DFT results

When PdAu2Zn (space group P4/mmm) is calculated with r2SCAN, the heat of formation is -0.31 eV atom⁻¹.
We ran HSE06 on GaTaO4 (gallium orthotantalate) (space group Cmmm) and found that its calculated direct band gap is 3.63 eV.